DFT (LDA) predicts that CoAuSn₄ (P4/mmm, no. 123) has a volume of the unit cell (Z = 1) of 127.9 Å³.
rVV10 gives Sn₅SSe₉ (P3m1, no. 156) a cell volume (15 atoms) of 400.1 Å³.
PET-OMat-S (machine-learned potential) gives Cd₂Mg₅ZnTe₈ (Amm2, no. 38) a conventional cell volume (32 atoms) of 1099 Å³.
DFT (r2SCAN) predicts that Pu3Ga (Pm-3m) has a unit cell volume of 98.16 Å³, a number of atoms in the cell of 4 and a volume per atom of 24.54 Å³.
DFT (LDA) predicts that MgCdSTe (R3m) has a unit cell volume (hexagonal axes) of 328.3 Å³, a number of formula units Z of 3 and a volume per atom of 27.36 Å³.
r²SCAN+SOC predicts that α-MoB2 (P6/mmm) has a cell volume V (Z = 1) of 26.19 Å³.
rVV10 predicts that α-AgF₂ has a unit-cell volume (Z = 4) of 170.8 Å³ and a volume per atom of 14.23 Å³.
DFT (r2SCAN) gives KSnP (P3m1) a volume of the conventional unit cell (3 atoms) of 89.40 Å³ and a volume per atom of 29.80 Å³.
SevenNet-l3i5 (machine-learned potential) gives TiTaMo6 (P4/mmm) a cell volume of 128.8 Å³, a number of atoms in the cell of 8 and a volume per atom of 16.10 Å³.
DFT (r2SCAN) gives Hf₃AlC (Cmcm, no. 63) a unit cell volume of 345.8 Å³ and a number of atoms in the cell of 20.
r²SCAN+rVV10 predicts that K2Sc2Bi2O (I4/mmm) has a cell volume V (14 atoms) of 371.6 Å³.
r²SCAN+rVV10 gives FeCoAl₂ (I4/mmm, no. 139) a volume of the conventional unit cell (8 atoms) of 90.37 Å³.
DFT (LDA) gives Cd₂SnCuO₄ (Imm2, no. 44) (remark: doubtful: it relaxed to a cell whose proportions differ from the given one's by over 8%) a cell volume V (16 atoms) of 213.5 Å³.
DFT (r2SCAN) gives InAlO₃ (R3c, no. 161) a conventional cell volume (hexagonal axes) of 305.2 Å³ and a number of atoms in the cell of 30.
DFT (r2SCAN) gives MgHgBeS3 (Imm2) a unit-cell volume (Z = 2) of 247.3 Å³.
PET-OMat-S (machine-learned potential) predicts that LiIn (Pm-3m) has a cell volume of 39.52 Å³ and a number of atoms in the cell of 2.
DFT-PBEsol gives Cs₂KCo₃Se₆ (C2/m, no. 12) a volume of the unit cell (24 atoms) of 529.4 Å³.
PET-MAD-S 1.6+D3(BJ) (machine-learned potential) gives MgAg2SiTe2S2 (C2) a volume of the conventional unit cell (Z = 2) of 406.0 Å³.
hybrid DFT (HSE06) gives VNi₇ (P6̄m2, no. 187) a unit cell volume (8 atoms) of 84.82 Å³.
r²SCAN+rVV10 gives KZr2(AsO4)3 (R-3c) a cell volume V (hexagonal axes, 108 atoms) of 1757 Å³.
r²SCANh predicts that CsInO₂ (R3̄m, no. 166) has a volume of the unit cell (hexagonal axes, 12 atoms) of 201.8 Å³.
DFT (r2SCAN) gives Ti8PtAu3 (P4/mmm) a cell volume (12 atoms) of 201.0 Å³.
DFT (r2SCAN) predicts that CrTiNbO6 (P-421m) has a unit cell volume (Z = 2) of 192.6 Å³.
MACE-MPA-0 (machine-learned potential) gives CsK2 (P63/mmc) a volume of the unit cell (Z = 4) of 1042 Å³ and a volume per atom of 86.80 Å³.